Computed values

rock-salt ErP, hole-type charge carriers
functional: r2SCAN+SOC
remark: The undoped crystal's own electrons and holes change the coefficient by 10 μV/K or more up to 10²⁰ per cm³ at 300 K, up to 10²¹ at 600 K and up to 10²¹ at 900 K, and the second set's often at heavier doping and lower temperature too. Those values, of which some even have their sign reversed, hang on the overlap, and on giving electrons and holes the same relaxation time. r2SCAN can close a real gap. In the DFT code and without spin-orbit coupling, HSE06 gives these bands no gap
S at carrier concentration 1e+18 cm⁻³ and T = 600 K: -9 μV/K
S at carrier concentration 1e+19 cm⁻³ and T = 600 K: -9 μV/K
S at carrier concentration 1e+20 cm⁻³ and T = 600 K: -7 μV/K
S at carrier concentration 1e+21 cm⁻³ and T = 600 K: 18 μV/K

BaSb (P-62m), electrons
functional: r2SCAN+SOC
remark: The undoped crystal's own electrons and holes change the coefficient by 10 μV/K or more up to 10¹⁹ per cm³ at 600 K and up to 10¹⁹ at 900 K, and the second set's often at heavier doping and lower temperature too. Those values hang on the gap, and on giving electrons and holes the same relaxation time. r2SCAN usually makes a gap too narrow. HSE06 gives these bands a gap of 0.50 eV
S at carrier concentration 1e+18 cm⁻³ and T = 600 K: -291 μV/K
S at carrier concentration 1e+19 cm⁻³ and T = 600 K: -338 μV/K
S at carrier concentration 1e+20 cm⁻³ and T = 600 K: -186 μV/K
S at carrier concentration 1e+21 cm⁻³ and T = 600 K: -74 μV/K

SnGeO3 (R-3), electron transport
functional: HSE06+SOC
S at carrier concentration 1e+18 cm⁻³ and T = 600 K: -697 μV/K
S at carrier concentration 1e+19 cm⁻³ and T = 600 K: -499 μV/K
S at carrier concentration 1e+20 cm⁻³ and T = 600 K: -300 μV/K
S at carrier concentration 1e+21 cm⁻³ and T = 600 K: -109 μV/K

erlichmanite (OsS2), electron transport
functional: HSE06+SOC
S at carrier concentration 1e+18 cm⁻³ and T = 600 K: -407 μV/K
S at carrier concentration 1e+19 cm⁻³ and T = 600 K: -222 μV/K
S at carrier concentration 1e+20 cm⁻³ and T = 600 K: -76 μV/K

SrCu2SiSe4 (I222), electron transport
functional: HSE06+SOC
S at carrier concentration 1e+18 cm⁻³ and T = 600 K: -458 μV/K
S at carrier concentration 1e+19 cm⁻³ and T = 600 K: -264 μV/K
S at carrier concentration 1e+20 cm⁻³ and T = 600 K: -101 μV/K

bulk Janus 2H-MoSeS, hole-type charge carriers
functional: HSE06+SOC
S at carrier concentration 1e+18 cm⁻³ and T = 600 K: 550 μV/K
S at carrier concentration 1e+19 cm⁻³ and T = 600 K: 354 μV/K
S at carrier concentration 1e+20 cm⁻³ and T = 600 K: 170 μV/K
S at carrier concentration 1e+21 cm⁻³ and T = 600 K: 61 μV/K

In2Se2S (I41md), holes
functional: HSE06+SOC
S at carrier concentration 1e+18 cm⁻³ and T = 600 K: 650 μV/K
S at carrier concentration 1e+19 cm⁻³ and T = 600 K: 453 μV/K
S at carrier concentration 1e+20 cm⁻³ and T = 600 K: 270 μV/K
S at carrier concentration 1e+21 cm⁻³ and T = 600 K: 117 μV/K

CuCd2GaSe4 (I-42m), electron transport
functional: HSE06+SOC
S at carrier concentration 1e+18 cm⁻³ and T = 600 K: -310 μV/K
S at carrier concentration 1e+19 cm⁻³ and T = 600 K: -136 μV/K
S at carrier concentration 1e+20 cm⁻³ and T = 600 K: -42 μV/K

spinel ZnRh2O4, electron transport
functional: HSE06+SOC
S at carrier concentration 1e+18 cm⁻³ and T = 600 K: -669 μV/K
S at carrier concentration 1e+19 cm⁻³ and T = 600 K: -471 μV/K
S at carrier concentration 1e+20 cm⁻³ and T = 600 K: -276 μV/K
S at carrier concentration 1e+21 cm⁻³ and T = 600 K: -109 μV/K

Mg3ZnO4 (Pmmm), electrons
functional: r2SCAN+SOC
S at carrier concentration 1e+18 cm⁻³ and T = 600 K: -444 μV/K
S at carrier concentration 1e+19 cm⁻³ and T = 600 K: -251 μV/K
S at carrier concentration 1e+20 cm⁻³ and T = 600 K: -92 μV/K

pre-perovskite PbTiO3 (I4/m), electron transport
functional: r2SCAN+SOC
S at carrier concentration 1e+18 cm⁻³ and T = 600 K: -616 μV/K
S at carrier concentration 1e+19 cm⁻³ and T = 600 K: -418 μV/K
S at carrier concentration 1e+20 cm⁻³ and T = 600 K: -226 μV/K
S at carrier concentration 1e+21 cm⁻³ and T = 600 K: -58 μV/K

YZnF5 (C2/c), electron transport
functional: r2SCAN+SOC
S at carrier concentration 1e+18 cm⁻³ and T = 600 K: -514 μV/K
S at carrier concentration 1e+19 cm⁻³ and T = 600 K: -318 μV/K
S at carrier concentration 1e+20 cm⁻³ and T = 600 K: -139 μV/K

SrCaMgAsP (Cmc21), electron transport
functional: HSE06+SOC
S at carrier concentration 1e+18 cm⁻³ and T = 600 K: -486 μV/K
S at carrier concentration 1e+19 cm⁻³ and T = 600 K: -291 μV/K
S at carrier concentration 1e+20 cm⁻³ and T = 600 K: -121 μV/K
S at carrier concentration 1e+21 cm⁻³ and T = 600 K: -53 μV/K

CdGaSbS (R3m), electron transport
functional: r2SCAN+SOC
remark: The undoped crystal's own electrons and holes change the coefficient by 10 μV/K or more up to 10¹⁸ per cm³ at 600 K and up to 10¹⁸ at 900 K, and the second set's often at heavier doping and lower temperature too. Those values hang on the gap, and on giving electrons and holes the same relaxation time. r2SCAN usually makes a gap too narrow. HSE06 gives these bands a gap of 0.68 eV
S at carrier concentration 1e+18 cm⁻³ and T = 600 K: -299 μV/K
S at carrier concentration 1e+19 cm⁻³ and T = 600 K: -156 μV/K
S at carrier concentration 1e+20 cm⁻³ and T = 600 K: -56 μV/K

Mg2CdO3 (Cc), electron transport
functional: r2SCAN+SOC
S at carrier concentration 1e+18 cm⁻³ and T = 600 K: -437 μV/K
S at carrier concentration 1e+19 cm⁻³ and T = 600 K: -245 μV/K
S at carrier concentration 1e+20 cm⁻³ and T = 600 K: -89 μV/K

MgAl2Se4 (R-3m), electron transport
functional: r2SCAN+SOC
S at carrier concentration 1e+18 cm⁻³ and T = 600 K: -427 μV/K
S at carrier concentration 1e+19 cm⁻³ and T = 600 K: -248 μV/K
S at carrier concentration 1e+20 cm⁻³ and T = 600 K: -173 μV/K
S at carrier concentration 1e+21 cm⁻³ and T = 600 K: -100 μV/K

LaYCu2O4 (P-3m1), electron transport
functional: HSE06+SOC
S at carrier concentration 1e+18 cm⁻³ and T = 600 K: -677 μV/K
S at carrier concentration 1e+19 cm⁻³ and T = 600 K: -479 μV/K
S at carrier concentration 1e+20 cm⁻³ and T = 600 K: -284 μV/K
S at carrier concentration 1e+21 cm⁻³ and T = 600 K: -111 μV/K

CuAuSe4 (P21/m), electron transport
functional: r2SCAN+SOC
remark: The undoped crystal's own electrons and holes change the coefficient by 10 μV/K or more up to 10¹⁸ per cm³ at 300 K, up to 10¹⁹ at 600 K and up to 10²⁰ at 900 K, and the second set's often at heavier doping and lower temperature too. Those values hang on the gap, and on giving electrons and holes the same relaxation time. r2SCAN usually makes a gap too narrow. HSE06 gives these bands a gap of 0.52 eV
S at carrier concentration 1e+18 cm⁻³ and T = 600 K: -55 μV/K
S at carrier concentration 1e+19 cm⁻³ and T = 600 K: -120 μV/K
S at carrier concentration 1e+20 cm⁻³ and T = 600 K: -127 μV/K
S at carrier concentration 1e+21 cm⁻³ and T = 600 K: -57 μV/K

TbH3 (P-3c1), holes
functional: r2SCAN+SOC
remark: The undoped crystal's own electrons and holes change the coefficient by 10 μV/K or more up to 10¹⁹ per cm³ at 300 K, up to 10¹⁹ at 600 K and up to 10²⁰ at 900 K, and the second set's often at heavier doping and lower temperature too. Those values hang on the gap, and on giving electrons and holes the same relaxation time. r2SCAN can close a real gap. In the DFT code and without spin-orbit coupling, HSE06 gives these bands a gap of 0.27 eV
S at carrier concentration 1e+18 cm⁻³ and T = 600 K: 22 μV/K
S at carrier concentration 1e+19 cm⁻³ and T = 600 K: 70 μV/K
S at carrier concentration 1e+20 cm⁻³ and T = 600 K: 90 μV/K

La2Ti2O5S2 (I4/mmm), electrons
functional: r2SCAN+SOC
remark: The undoped crystal's own electrons and holes change the coefficient by 10 μV/K or more up to 10¹⁸ per cm³ at 900 K, and the second set's often at heavier doping and lower temperature too. Those values hang on the gap, and on giving electrons and holes the same relaxation time. r2SCAN usually makes a gap too narrow. HSE06 gives these bands a gap of 1.98 eV
S at carrier concentration 1e+18 cm⁻³ and T = 600 K: -635 μV/K
S at carrier concentration 1e+19 cm⁻³ and T = 600 K: -437 μV/K
S at carrier concentration 1e+20 cm⁻³ and T = 600 K: -240 μV/K
S at carrier concentration 1e+21 cm⁻³ and T = 600 K: -62 μV/K

Pd2Si (P-62m), electron transport
functional: r2SCAN+SOC
remark: The undoped crystal's own electrons and holes change the coefficient by 10 μV/K or more up to 10²¹ per cm³ at 300 K, up to 10²¹ at 600 K and up to 10²¹ at 900 K, and the second set's often at heavier doping and lower temperature too. Those values, of which some even have their sign reversed, hang on the overlap, and on giving electrons and holes the same relaxation time. HSE06 gives these bands no gap
S at carrier concentration 1e+18 cm⁻³ and T = 600 K: 11 μV/K
S at carrier concentration 1e+19 cm⁻³ and T = 600 K: 11 μV/K
S at carrier concentration 1e+20 cm⁻³ and T = 600 K: 11 μV/K
S at carrier concentration 1e+21 cm⁻³ and T = 600 K: 11 μV/K

KCu2NbS4 (Ama2), electron transport
functional: HSE06+SOC
S at carrier concentration 1e+18 cm⁻³ and T = 600 K: -752 μV/K
S at carrier concentration 1e+19 cm⁻³ and T = 600 K: -553 μV/K
S at carrier concentration 1e+20 cm⁻³ and T = 600 K: -355 μV/K
S at carrier concentration 1e+21 cm⁻³ and T = 600 K: -156 μV/K

La6MgSn2S14 (P3), holes
functional: HSE06+SOC
S at carrier concentration 1e+18 cm⁻³ and T = 600 K: 587 μV/K
S at carrier concentration 1e+19 cm⁻³ and T = 600 K: 390 μV/K
S at carrier concentration 1e+20 cm⁻³ and T = 600 K: 209 μV/K
S at carrier concentration 1e+21 cm⁻³ and T = 600 K: 83 μV/K

MgHfN2 (Pnma), hole-type charge carriers
functional: HSE06+SOC
S at carrier concentration 1e+18 cm⁻³ and T = 600 K: 522 μV/K
S at carrier concentration 1e+19 cm⁻³ and T = 600 K: 326 μV/K
S at carrier concentration 1e+20 cm⁻³ and T = 600 K: 147 μV/K
S at carrier concentration 1e+21 cm⁻³ and T = 600 K: 49 μV/K

ordered Cd0.5Zn0.5SnSb2 (I-4), electron transport
functional: r2SCAN+SOC
remark: The undoped crystal's own electrons and holes change the coefficient by 10 μV/K or more up to 10¹⁸ per cm³ at 300 K, up to 10¹⁹ at 600 K and up to 10¹⁹ at 900 K, and the second set's often at heavier doping and lower temperature too. Those values hang on the gap, and on giving electrons and holes the same relaxation time. r2SCAN usually makes a gap too narrow
S at carrier concentration 1e+18 cm⁻³ and T = 600 K: -110 μV/K
S at carrier concentration 1e+19 cm⁻³ and T = 600 K: -176 μV/K
S at carrier concentration 1e+20 cm⁻³ and T = 600 K: -123 μV/K

two-layer pseudowollastonite (CaSiO3), hole-type charge carriers
functional: HSE06+SOC
S at carrier concentration 1e+18 cm⁻³ and T = 600 K: 776 μV/K
S at carrier concentration 1e+19 cm⁻³ and T = 600 K: 578 μV/K
S at carrier concentration 1e+20 cm⁻³ and T = 600 K: 379 μV/K
S at carrier concentration 1e+21 cm⁻³ and T = 600 K: 184 μV/K

K2PdP2 (Cmcm), electrons
functional: r2SCAN+SOC
remark: The undoped crystal's own electrons and holes change the coefficient by 10 μV/K or more up to 10¹⁹ per cm³ at 900 K, and the second set's often at heavier doping and lower temperature too. Those values hang on the gap, and on giving electrons and holes the same relaxation time. r2SCAN usually makes a gap too narrow. HSE06 gives these bands a gap of 1.77 eV
S at carrier concentration 1e+18 cm⁻³ and T = 600 K: -769 μV/K
S at carrier concentration 1e+19 cm⁻³ and T = 600 K: -572 μV/K
S at carrier concentration 1e+20 cm⁻³ and T = 600 K: -374 μV/K
S at carrier concentration 1e+21 cm⁻³ and T = 600 K: -182 μV/K

Mg2HgZnSe4 (I-42m), electrons
functional: HSE06+SOC
S at carrier concentration 1e+18 cm⁻³ and T = 600 K: -351 μV/K
S at carrier concentration 1e+19 cm⁻³ and T = 600 K: -168 μV/K
S at carrier concentration 1e+20 cm⁻³ and T = 600 K: -52 μV/K

RbGaH2AsO4F3 (C2/c), electron transport
functional: r2SCAN+SOC
S at carrier concentration 1e+18 cm⁻³ and T = 600 K: -507 μV/K
S at carrier concentration 1e+19 cm⁻³ and T = 600 K: -311 μV/K
S at carrier concentration 1e+20 cm⁻³ and T = 600 K: -134 μV/K

LiSr2NH2 (Pnma), electron transport
functional: HSE06+SOC
S at carrier concentration 1e+18 cm⁻³ and T = 600 K: -725 μV/K
S at carrier concentration 1e+19 cm⁻³ and T = 600 K: -527 μV/K
S at carrier concentration 1e+20 cm⁻³ and T = 600 K: -330 μV/K
S at carrier concentration 1e+21 cm⁻³ and T = 600 K: -153 μV/K

Na2HgPb (F-43m), electrons
functional: r2SCAN+SOC
remark: The undoped crystal's own electrons and holes change the coefficient by 10 μV/K or more up to 10²⁰ per cm³ at 300 K, up to 10²¹ at 600 K and up to 10²¹ at 900 K, and the second set's often at heavier doping and lower temperature too. Those values hang on the overlap, and on giving electrons and holes the same relaxation time. r2SCAN can close a real gap. HSE06 gives these bands no gap
S at carrier concentration 1e+18 cm⁻³ and T = 600 K: -32 μV/K
S at carrier concentration 1e+19 cm⁻³ and T = 600 K: -32 μV/K
S at carrier concentration 1e+20 cm⁻³ and T = 600 K: -34 μV/K
S at carrier concentration 1e+21 cm⁻³ and T = 600 K: -47 μV/K

post-titanite CaGe2O5, electron transport
functional: r2SCAN+SOC
S at carrier concentration 1e+18 cm⁻³ and T = 600 K: -441 μV/K
S at carrier concentration 1e+19 cm⁻³ and T = 600 K: -248 μV/K
S at carrier concentration 1e+20 cm⁻³ and T = 600 K: -90 μV/K